Computed values

Co8AgPd in C2/m by PBEsol+DMFT → electronic specific heat coefficient C_el/T 200.0 mJ/(mol K²)
Hf3TiAu6 in Amm2 by PBEsol+DMFT → electronic specific heat coefficient C_el/T 32.08 mJ/(mol K²)
Ti2NbCo3 in Amm2, pressurized to 10 GPa by PBEsol+DMFT → electronic specific heat coefficient C_el/T 36.960 mJ/(mol K²)
Y2FeGa6 in Fm-3m by PBEsol+DMFT → electronic specific heat coefficient C_el/T 29.691 mJ/(mol K²)